With DFT (PBEsol), we obtain for MgLa3Ce3Sn in P-4m2 a volume of the conventional unit cell of 226.9 Å³ and a number of formula units Z of 1.

Calculations on Na2LiSc3S6 in P2/m with PET-MAD-S 1.6 (machine-learned potential) yield a unit-cell volume of 221.2 Å³, a number of formula units Z of 1 and a volume per atom of 18.43 Å³.

With rVV10, we obtain for ordered Ti0.2Zr0.8S0.6Se1.4 in P3m1 a unit cell volume of 367.2 Å³ and a number of atoms in the cell of 15.

Calculations on Cd2P2Se6 in C2/c with r²SCAN+rVV10 yield a unit cell volume of 4170 Å³ and a number of atoms in the cell of 160.

Calculations on SbO2F in Cc with HSE06+D3(BJ) yield a cell volume (Z = 4) of 195.4 Å³.

Calculations on SrTiPt2Ga in I-4m2 with PET-MAD-S 1.6 (machine-learned potential) yield a cell volume of 202.0 Å³ and a number of formula units Z of 2.

Calculations on TiAuCl6 in P-1 with HSE06+D3(BJ) yield a unit cell volume of 184.7 Å³, a number of atoms in the cell of 8 and a volume per atom of 23.09 Å³.

With SevenNet-0 (machine-learned potential), we obtain for Sr3Si2O7 in I4/mmm a volume of the unit cell of 273.1 Å³, a number of formula units Z of 2 and a volume per atom of 11.38 Å³.